Calculated properties

formula	symmetry	system	experiment	functional	remark	result
Ca3V2O8	No. 12	-	Ca3V2O8 (II, trigonal, R3c): static permittivity = 16.6 (along a, 293 K, at 10 MHz)	r²SCAN	-	static relative permittivity 34.4
ordered GaTe0.25Se0.75	No. 186	-	-	r²SCAN+rVV10	-	modulus of rigidity (G) 19 GPa; Young's modulus E 47 GPa
PbSe	No. 63	p-type transport	-	HSE06+SOC	-	peak thermoelectric power factor per relaxation time at 600 K for a thermopower magnitude of 100 μV/K or more 47 ×10¹⁰ W/(m K² s)
K2FeO4	No. 62	-	density = 2.829 g/cm³	r²SCAN+U	-	modulus of rigidity (G) 15.4 GPa; Young's modulus E 39.8 GPa; negative ratio of transverse to axial strain 0.29; mass density 2.89 g/cm^3; inverse volume compressibility 31.3 GPa; elastic anisotropy (universal index) 0.37
olivine-type Ca2GeS4	-	-	-	r²SCAN+rVV10 and r²SCAN	-	position of the strongest Raman peak 372 cm-1; percent of the area under the Raman spectrum due to the strongest band 33; differential Raman cross section per unit volume of the strongest line 440 ×10⁻⁹ per cm per sr; total Raman scattering efficiency 1300 ×10⁻⁹ per cm per sr; average electronic permittivity εel 4.33
La6SnAs2Se3	No. 12	-	-	r²SCAN+rVV10	-	orbital-resolved DOS at EF for Se 4p (eV⁻¹ per Se atom) 0.054
MoFeIr2	No. 47	-	-	GGA-PBEsol	not the ground state	magnetization M 0.58 Bohr magnetons per atom
La2NiGa7	No. 99	-	-	r²SCAN	-	Bader volume averaged over La sites 22.6 Å3; Bader volume averaged over Ni sites 16.4 Å3; Bader volume averaged over Ga sites 19.0 Å3
NbPOCl8	No. 62	-	-	r²SCAN+rVV10	-	principal EFG component Vzz at the Nb site 4.59 ×10²¹ V/m²; EFG asymmetry (Nb) 0.99; absolute value of the nuclear quadrupole coupling constant of niobium 35.5 MHz; highest zero-field quadrupole resonance frequency of the Nb nuclei 5.41 MHz; principal EFG component Vzz at the P site -4.42 ×10²¹ V/m²; EFG asymmetry (P) 0.10
PrRh4B4	No. 137	-	-	r²SCAN	-	modulus of rigidity (G) 101 GPa; Young's modulus E 264 GPa; negative ratio of transverse to axial strain 0.31; mass density 9.18 g/cm^3; inverse volume compressibility 235 GPa; elastic anisotropy (universal index) 0.43
C2/c GdNbO4(110) on Pnna BiTaO4(100)	-	-	-	r²SCAN+rVV10 with HSE06 band edges	4f levels left out	valence-band edge of GdNbO4 above that of BiTaO4 0.15 eV; conduction-band edge of GdNbO4 above that of BiTaO4 1.12 eV
CaMg8Ag4	No. 139	-	-	r²SCAN	-	ħω_p 5.10 eV; RMS Fermi velocity 7.17 ×10⁵ m/s; ρλ 15.1 ×10⁻¹⁶ Ω m²; smallest intraband plasma frequency 4.97 eV; ωp,max 5.16 eV; resistivity–mean free path product along the best axis 15.0 ×10⁻¹⁶ Ω m²
Cs2InPuCl6	No. 14	-	-	r²SCAN+U	-	calculated min. direct gap 1.96 eV; calculated band gap with SOC 1.75 eV
CrV3Se6	No. 2	-	-	r²SCAN	-	1D u_rms(Cr) at 0 K 0.045 angstrom; 1D u_rms(V) at 0 K 0.048 angstrom; 1D u_rms(Se) at 0 K 0.042 angstrom
CaNi3O4	No. 223	neutral missing O atom, simulation box of 32 atoms	-	GGA-PBEsol	-	density of states within about 0.4 eV of the Fermi energy 0.496 states/eV per atom
La7Pt3	No. 186	(10-10) surface plane, terminated by La over 2 La	-	r²SCAN	-	surface relaxation Δz of the outer La atoms (relative to the slab center, outward positive) 0.12 angstrom
KAu2P	No. 122	(001) in-plane biaxial strain of -0.75%	-	MGGAC	doubtful	effective mass of electrons 0.19 mₑ
spinel CoRh2O4	-	600 K	-	r²SCAN+U	-	percentage ratio of third-order to harmonic forces under classical thermal sampling 21; 4ph percentage of the scattering rate of heat-carrying modes 11; wave-like tunneling share of κL in percent 2
Y2IrZn	No. 11	-	-	r²SCAN	-	Bader volume averaged over Y sites 16.6 Å3; Bader volume averaged over Ir sites 32.7 Å3; Bader volume averaged over Zn sites 23.1 Å3
RuSi1−xGex (x = 0.75)	No. 198	random substitutional alloy	-	r²SCAN	-	atomic volume 14.0 Å3/atom
LaAgZnAs2	No. 156	-	-	HSE06+SOC	-	intrinsic Seebeck coefficient at 600 K with DOS scattering 515 uV/K; intrinsic Seebeck coefficient at 900 K with DOS scattering 337 uV/K
Pd5Au4Al4	No. 87	-	-	r²SCAN	-	formation energy per atom -0.58 eV/atom
K2NaCuF6	No. 225	-	-	HSE	-	high-frequency relative permittivity 2.26; n 1.50; birefringence 0.000; sub-bandgap reflectance 0.041; clamped-ion polarisability 9.71 Å³ per formula unit
Ca2ZnN2	I4/mmm	at 600 K	-	r²SCAN	-	grain-interior phonon thermal conductivity parallel to a at 100 nm grain size 3.9 W m-1 K-1; single-grain lattice thermal conductivity κl (b axis, 100 nm grain) 3.9 W m-1 K-1; κL along c in a single 100 nm grain 6.0 W m-1 K-1
F-43m GaAs (100) deposited on F-43m BeTe (100), coincidence cell 2	-	-	-	r²SCAN+rVV10 with dielectric-dependent hybrid r²SCAN band edges	this method missed its lab check	conduction-band edge of GaAs above that of BeTe -1.32 eV
Ti3V4Mo2	No. 12	-	-	r²SCAN	-	Bader volume averaged over Ti sites 11.8 Å3; Bader volume averaged over V sites 14.5 Å3; Bader volume averaged over Mo sites 21.3 Å3
SrMgInAl2	No. 44	-	-	r²SCAN	-	formation energy per atom -0.30 eV/atom
UWC2	Pnma	-	-	r²SCAN	-	elastic tensor component C11 450 GPa; elastic tensor component C12 116 GPa; elastic tensor component C13 199 GPa; elastic tensor component C22 400 GPa; elastic tensor component C23 169 GPa; elastic tensor component C33 502 GPa
Sr8Mo8O23	I4/mmm	-	-	r²SCAN	-	modulus of rigidity (G) 88 GPa; Young's modulus E 226 GPa
C16H24Cl4CuN2	No. 5	-	-	r²SCAN+rVV10	-	mean Bader charge on nitrogen atoms -1.12 e; mean Bader charge on hydrogen atoms 0.16 e; mean Bader charge on copper atoms 0.96 e; mean Bader charge on carbon atoms 0.00 e; mean Bader charge on chlorine atoms -0.64 e
Y3Au2Al7	R-3m	-	-	r²SCAN	-	nearest-neighbour Au–Al distance 2.65 angstrom; shortest Al–Al distance 2.71 angstrom; nearest-neighbour Y–Al distance 3.18 angstrom; nearest-neighbour Y–Au distance 3.20 angstrom
Ag3BiSe4	No. 12	-	-	r²SCAN	-	formation energy per atom -0.19 eV/atom